Simulation summary

Task: estimate the DFT (r2SCAN) result for Ag6GeO4(SeO4) (space group I41/amd).
Answer: color coordinate L* 52, CIELAB a* (+ red, − green) -1, yellowness (b*) -1 and chroma C* 1

Q: What does DFT (r2SCAN) give for YbNi$_{2}$Ge (ytterbium nickel germanide) (space group P6$_{3}$/mmc)?
A: The plasma frequency is 4.67 eV, the RMS Fermi velocity is 3.84 ×10⁵ m/s, the product of resistivity and mean free path is 9.21 ×10⁻¹⁶ Ω m², the minimum unscreened plasma frequency is 3.85 eV, the maximum plasma frequency is 5.03 eV and the ρλ along the most favorable axis is 8.13 ×10⁻¹⁶ Ω m².

Task: estimate the DFT (r2SCAN) result for Rb$_{2}$Pd$_{3}$S$_{4}$ (rubidium palladium sulfide) (space group Fmmm).
Answer: F$_{vib}$(50 K) 31 meV per atom, F$_{vib}$(100 K) 26 meV per atom, F$_{vib}$(200 K) 3 meV per atom, F$_{vib}$(298 K) -29 meV per atom, F$_{vib}$(600 K) -172 meV per atom and F$_{vib}$(1000 K) -420 meV per atom

Q: What does r²SCAN+SOC give for Mn2RhIr (space group I4/mmm)?
A: The m$_{L}$(Mn) with spins along the c direction is 0.030 μ_B and the m$_{L}$(Mn) with spins along the a direction is 0.042 μ_B.